| Crystal | Space group | System | Theory | Remark | Result |
|---|---|---|---|---|---|
| La3SbS6 | Cmc21 | interstitial hydrogen, in the growth that favours it most | r2SCAN+rVV10 with HSE06 band edges | further charges may be stable | ΔH_f (E_F = E_VBM + E_g/2) 0.81 eV |
| SrAu3Sn2 | P-1 | neutral Sn vacancy (7-fold site), 24-atom cell | r2SCAN | - | mean radial displacement of the defect's first coordination shell (positive outward) -0.087 Å; maximum change in position of a host atom 0.380 Å |
| KLiZn2O3 | P42/mnm | - | r2SCAN | - | effective mass of holes in the a–b plane 3.6 m_0; hole mass parallel to the c-axis 4.5 m_0 |
| C10H12N6O4S2 | P-1 | - | r2SCAN+rVV10 | - | energy above the ground-state hull 220 meV atom⁻¹; cohesion energy 4.71 eV atom⁻¹; D_calc 1.68 g/cm3 |
| TiCu4 intermetallic | I4/m | - | EAM (force field) | without LO-TO splitting | highest-frequency Γ mode without LO–TO splitting 283 cm-1 |
| CaVSi2O7 | C2 | - | HSE06 | - | largest sphere-integrated V moment magnitude 0.80 μ_B |
| ordered KBr0.75Cl0.25 | Imm2 | - | MS0 | - | formation energy referenced to the P63/mmc phases of KCl and KBr 3.898 meV atom⁻¹ |
| KCeP4O12 | P21 | - | r2SCAN+U | - | energy above the ground-state hull 0.0 meV atom⁻¹; D_calc 3.26 g/cm3 |